Computed values

Formula, Space group, Functional, Result
Y8PtAg2, C2/m, r2SCAN meta-GGA, energy above the hull (EAH) 55 meV atom⁻¹; energy of cohesion 4.38 eV per atom; density ρ 6.16 g/cc; E_form (SOC) -0.344 eV per atom
TlYPuCl6, P-31c, r2SCAN+U, energy above the hull (EAH) 72 meV atom⁻¹; density ρ 4.12 g/cc
CdSn3I6Br2, C2/m, r2SCAN+rVV10, energy above the hull (EAH) 55 meV atom⁻¹; energy of cohesion 2.55 eV per atom; density ρ 5.02 g/cc; E_form (SOC) -0.583 eV per atom
LiNpBr5, C2/c, r2SCAN+rVV10, energy above the hull (EAH) 60 meV atom⁻¹; energy of cohesion 3.59 eV per atom; density ρ 4.53 g/cc; E_form (SOC) -1.596 eV per atom
Na2CePuS4, P2/m, r2SCAN meta-GGA, energy above the hull (EAH) 1 meV atom⁻¹; energy of cohesion 4.66 eV per atom; density ρ 4.76 g/cc; E_form (SOC) -2.004 eV per atom
K2Ni2CoO6, C2/m, r2SCAN+U, energy above the hull (EAH) 50 meV atom⁻¹; density ρ 4.36 g/cc
Li3Ni(AsO4)(CO3), P21/m, r2SCAN+U, energy above the hull (EAH) 61 meV atom⁻¹; density ρ 3.42 g/cc
Li2BaP2O7, C2/c, r2SCAN meta-GGA, energy above the hull (EAH) 0.0 meV atom⁻¹; energy of cohesion 5.42 eV per atom; density ρ 3.62 g/cc